Calculated properties

With r2SCAN+rVV10 shifted to the HSE06 gap, we obtain for the lithium strontium bromide LiSrBr3 (#15) a direct-transition absorption onset at α = 1 × 10⁴ cm⁻¹ of 5.74 eV, a calculated absorption onset relative to the band gap of 0.17 eV, a direct-transition absorption onset at α = 10 × 10⁴ cm⁻¹ of 6.46 eV, a direct optical absorption coefficient α at λ = 589 nm of 0.00 per μm and an ideal solar cell efficiency η (thickness L = 0.5 μm, direct absorption) of 0.0 %. With r2SCAN+rVV10, we obtain for Ba2HI2F (#115) a root-mean-square displacement of Ba along one axis at 0 K of 0.040 Å, a root-mean-square displacement of H along one axis at 0 K of 0.149 Å, a root-mean-square displacement of I along one axis at 0 K of 0.045 Å and a root-mean-square displacement of F along one axis at 0 K of 0.068 Å. Calculations on the Mn-Pt compound Mn4Pt5 (#139) with DFT-PBEsol (remark: not the ground state) yield a density of electronic states g(E) within roughly 0.2 eV on either side of the Fermi level of 0.831 states/eV per atom, a spin polarization near the Fermi level of 19.28 % and a largest atomic spin magnetic moment of 3.663 Bohr magnetons. Calculations on the Pt-Au-Zn compound Pt4AuZn (#123) with DFT-r2SCAN (remark: metallic, and in good metals electrons carry most of the heat) yield a bulk-to-shear modulus ratio of 3.78, a longitudinal wave velocity of 4.00 km/s, a transverse speed of sound of 1.77 km/s, an average sound velocity of 2.00 km/s, a Debye temperature of 240 K and a κ_min of 0.68 W m⁻¹ K⁻¹.